Calculated properties

Ba<sub>6</sub>AuP<sub>2</sub>N (space group P2<sub>1</sub>/c) / r²SCAN+rVV10 / Ba-5d N(E<sub>F</sub>) per eV per Ba atom: 0.20 / Au-5d N(E<sub>F</sub>) per eV per Au atom: 0.010 / P-3p N(E<sub>F</sub>) per eV per P atom: 0.028 / N-2p N(E<sub>F</sub>) per eV per N atom: 0.057
U<sub>4</sub>Re<sub>7</sub>Si<sub>6</sub> (space group Im-3m) / r²SCAN / U-6d N(E<sub>F</sub>) per eV per U atom: 0.24 / U-5f N(E<sub>F</sub>) per eV per U atom: 1.31 / Re-5d N(E<sub>F</sub>) per eV per Re atom: 0.19 / Si-3p N(E<sub>F</sub>) per eV per Si atom: 0.11
La<sub>3</sub>AgFe<sub>4</sub>O<sub>12</sub> (space group Pm) / r²SCAN+U / Ag-4d N(E<sub>F</sub>) per eV per Ag atom: 0.067 / La-5d N(E<sub>F</sub>) per eV per La atom: 0.014 / La-4f N(E<sub>F</sub>) per eV per La atom: 0.010 / Fe-3d N(E<sub>F</sub>) per eV per Fe atom: 0.49 / O-2p N(E<sub>F</sub>) per eV per O atom: 0.39
SnP2 (space group Cmmm) / r²SCAN / Sn-5s N(E<sub>F</sub>) per eV per Sn atom: 0.18 / Sn-5p N(E<sub>F</sub>) per eV per Sn atom: 0.21 / P-3p N(E<sub>F</sub>) per eV per P atom: 0.27
CoIrTe₆ (space group R3̄, #148) / r²SCAN / Co-3d N(E<sub>F</sub>) per eV per Co atom: 0.40 / Ir-5d N(E<sub>F</sub>) per eV per Ir atom: 0.31 / Te-5s N(E<sub>F</sub>) per eV per Te atom: 0.025 / Te-5p N(E<sub>F</sub>) per eV per Te atom: 0.34
Ti4TaIn3 (space group I4/mmm) / r²SCAN / Ti-3d N(E<sub>F</sub>) per eV per Ti atom: 0.69 / Ta-5d N(E<sub>F</sub>) per eV per Ta atom: 0.22 / In-5s N(E<sub>F</sub>) per eV per In atom: 0.003 / In-5p N(E<sub>F</sub>) per eV per In atom: 0.071
Sr<sub>3</sub>Au<sub>3</sub>Sn<sub>8</sub> (space group C2/m) / r²SCAN / Sr-4d N(E<sub>F</sub>) per eV per Sr atom: 0.26 / Au-5d N(E<sub>F</sub>) per eV per Au atom: 0.077 / Sn-5s N(E<sub>F</sub>) per eV per Sn atom: 0.065 / Sn-5p N(E<sub>F</sub>) per eV per Sn atom: 0.33
Sr3La3MgTe8 (space group R-3m) / r²SCAN+rVV10 / Sr-4d N(E<sub>F</sub>) per eV per Sr atom: 0.34 / La-5d N(E<sub>F</sub>) per eV per La atom: 0.84 / La-4f N(E<sub>F</sub>) per eV per La atom: 0.066 / Te-5s N(E<sub>F</sub>) per eV per Te atom: 0.001 / Te-5p N(E<sub>F</sub>) per eV per Te atom: 0.027
Ti4Rh3Cu4 (space group Immm) / r²SCAN / Ti-3d N(E<sub>F</sub>) per eV per Ti atom: 0.92 / Rh-4d N(E<sub>F</sub>) per eV per Rh atom: 0.42 / Cu-3d N(E<sub>F</sub>) per eV per Cu atom: 0.068
Y<sub>2</sub>Co<sub>2</sub>Zn (space group C2/c) / r²SCAN / Y-4d N(E<sub>F</sub>) per eV per Y atom: 0.44 / Co-3d N(E<sub>F</sub>) per eV per Co atom: 0.48 / Zn-3d N(E<sub>F</sub>) per eV per Zn atom: 0.006
Mg<sub>2</sub>Rh<sub>5</sub>Si<sub>2</sub>As (space group P4/mbm) / r²SCAN / Rh-4d N(E<sub>F</sub>) per eV per Rh atom: 0.23 / Si-3p N(E<sub>F</sub>) per eV per Si atom: 0.084 / As-4s N(E<sub>F</sub>) per eV per As atom: 0.058 / As-4p N(E<sub>F</sub>) per eV per As atom: 0.24
Ba<sub>2</sub>Pd<sub>4</sub>CuSn<sub>3</sub> (space group P-4m2) / r²SCAN / Ba-5d N(E<sub>F</sub>) per eV per Ba atom: 0.51 / Pd-4d N(E<sub>F</sub>) per eV per Pd atom: 0.26 / Cu-3d N(E<sub>F</sub>) per eV per Cu atom: 0.12 / Sn-5s N(E<sub>F</sub>) per eV per Sn atom: 0.043 / Sn-5p N(E<sub>F</sub>) per eV per Sn atom: 0.75
Co3Pt13 (space group Amm2) / r²SCAN / Co-3d N(E<sub>F</sub>) per eV per Co atom: 0.98 / Pt-5d N(E<sub>F</sub>) per eV per Pt atom: 0.87
Pr<sub>2</sub>BiN (space group P4/nmm) / r²SCAN+rVV10 / Pr-5d N(E<sub>F</sub>) per eV per Pr atom: 0.094 / Bi-6s N(E<sub>F</sub>) per eV per Bi atom: 0.001 / Bi-6p N(E<sub>F</sub>) per eV per Bi atom: 0.22 / N-2p N(E<sub>F</sub>) per eV per N atom: 0.089
Sr<sub>4</sub>Al<sub>5</sub> (space group P6<sub>3</sub>/mmc) / r²SCAN / Sr-4d N(E<sub>F</sub>) per eV per Sr atom: 0.58 / Al-3p N(E<sub>F</sub>) per eV per Al atom: 0.29
ZrAu<sub>8</sub> (space group I4/mmm) / r²SCAN / Zr-4d N(E<sub>F</sub>) per eV per Zr atom: 1.53 / Au-5d N(E<sub>F</sub>) per eV per Au atom: 0.12
Fe<sub>4</sub>Co<sub>8</sub>Al<sub>3</sub>Si (space group R-3m) / r²SCAN / Fe-3d N(E<sub>F</sub>) per eV per Fe atom: 0.071 / Co-3d N(E<sub>F</sub>) per eV per Co atom: 0.14 / Al-3p N(E<sub>F</sub>) per eV per Al atom: 0.20 / Si-3p N(E<sub>F</sub>) per eV per Si atom: 0.19
Y2Ru3Si (space group R-3m) / r²SCAN / Y-4d N(E<sub>F</sub>) per eV per Y atom: 0.35 / Ru-4d N(E<sub>F</sub>) per eV per Ru atom: 1.15 / Si-3p N(E<sub>F</sub>) per eV per Si atom: 0.24
Ti<sub>2</sub>VAu (space group Ama2) / r²SCAN / Ti-3d N(E<sub>F</sub>) per eV per Ti atom: 0.70 / V-3d N(E<sub>F</sub>) per eV per V atom: 0.66 / Au-5d N(E<sub>F</sub>) per eV per Au atom: 0.084
NaAmTiO<sub>4</sub> (space group P2<sub>1</sub>/m) / r²SCAN / Am-6d N(E<sub>F</sub>) per eV per Am atom: 0.027 / Am-5f N(E<sub>F</sub>) per eV per Am atom: 0.82 / Ti-3d N(E<sub>F</sub>) per eV per Ti atom: 0.008 / O-2p N(E<sub>F</sub>) per eV per O atom: 0.030
Zr<sub>4</sub>Ir<sub>7</sub>Ga<sub>6</sub> (space group Im-3m) / r²SCAN / Zr-4d N(E<sub>F</sub>) per eV per Zr atom: 0.83 / Ir-5d N(E<sub>F</sub>) per eV per Ir atom: 0.99 / Ga-4s N(E<sub>F</sub>) per eV per Ga atom: 0.013 / Ga-4p N(E<sub>F</sub>) per eV per Ga atom: 0.36
dhcp FeH (space group P63/mmc) / r²SCAN / Fe-3d N(E<sub>F</sub>) per eV per Fe atom: 0.84 / H-1s N(E<sub>F</sub>) per eV per H atom: 0.050
Y<sub>2</sub>Co<sub>2</sub>GeC (space group Immm) / r²SCAN / Y-4d N(E<sub>F</sub>) per eV per Y atom: 0.26 / Co-3d N(E<sub>F</sub>) per eV per Co atom: 0.27 / Ge-4s N(E<sub>F</sub>) per eV per Ge atom: 0.008 / Ge-4p N(E<sub>F</sub>) per eV per Ge atom: 0.13 / C-2p N(E<sub>F</sub>) per eV per C atom: 0.083
PdPt<sub>14</sub>As (space group Amm2) / r²SCAN / Pd-4d N(E<sub>F</sub>) per eV per Pd atom: 0.95 / Pt-5d N(E<sub>F</sub>) per eV per Pt atom: 1.04 / As-4s N(E<sub>F</sub>) per eV per As atom: 0.12 / As-4p N(E<sub>F</sub>) per eV per As atom: 0.22